We ran r²SCAN on HfTa₃C₄ (space group Pm3̄m) and found that its surface energy of the most stable facet and termination is 1.75 J/m2. When UPtSi (space group C2/m) is calculated with r²SCAN, the surface energy of the most stable facet and termination is 1.21 J/m2 and the WF of the most easily formed facet in its most stable termination is 3.17 eV. When Sc₂Ti₁₁Mo₈Pt₃B₂₄ (space group Pmmm) (element: Pt) is calculated with GGA-PBEsol, the surface energy of the most stable facet and termination is 1.90 J/m2. We ran r²SCAN on Ta₅Mo₄Mn (space group P4/mmm) and found that its surface energy of the most stable facet and termination is 2.89 J/m2 and its WF of the most easily formed facet in its most stable termination is 4.71 eV.